First-principles data

HfSiC2 [R3m] | PET-MAD-S 1.6 (machine-learned potential) | cell volume V (hexagonal axes, 12 atoms): 157.3 Å³
SnPb2STe2 [C2/c, No. 15] | hybrid DFT (HSE06) | cell volume V: 744.9 Å³ | number of atoms in the cell: 24
SrNbO3 [P4/mbm, No. 127] | DFT (LDA) | cell volume V: 126.0 Å³ | number of atoms in the cell: 10
CaBr4 [P-1, No. 2] | PET-MAD-S 1.6 (machine-learned potential) | cell volume V (Z = 2): 316.7 Å³ | volume per atom: 31.67 Å³
Na2GeBr4 [Cmmm, No. 65] | DFT (LDA) | cell volume V: 377.0 Å³ | number of formula units Z: 2
Rb2SeBr4I2 [C2/m, No. 12] | MACE-MPA-0 (machine-learned potential) | cell volume V (18 atoms): 706.5 Å³
Ca2Mg3Ga [R-3m, No. 166] | optB86b-vdW | cell volume V (hexagonal axes): 456.2 Å³ | number of atoms in the cell: 18
hexagonal close-packed Pb | DFT (PBE) | cell volume V (2 atoms): 65.44 Å³
SrCaIrGaO6 [Cm, No. 8] | MACE-MPA-0 (machine-learned potential) | cell volume V: 241.8 Å³ | number of formula units Z: 2
Si3N [P6322, No. 182] | DFT (LDA) | cell volume V (Z = 2): 96.43 Å³ | volume per atom: 12.05 Å³
Sc6CuAuIn4 [I4/mmm, No. 139] | SG4 | cell volume V (24 atoms): 492.0 Å³
La2TiGaO6 [P4/mmm, No. 123] | DFT (PBEsol) | cell volume V (Z = 1): 117.9 Å³ | volume per atom: 11.79 Å³
CrFeAs2 [Pmc21] | DFT (PBEsol) | cell volume V (Z = 2): 107.5 Å³
chalcopyrite AgAlSe2 [I-42d] | revTPSS | cell volume V (16 atoms): 392.8 Å³ | volume per atom: 24.55 Å³
CeBiThF4 [P63mc, No. 186] | r2SCAN+U | cell volume V: 250.5 Å³ | number of atoms in the cell: 14 | volume per atom: 17.89 Å³
M'-YTaO4 [P2/c, No. 13] | DFT (PBEsol) | cell volume V: 145.3 Å³ | number of atoms in the cell: 12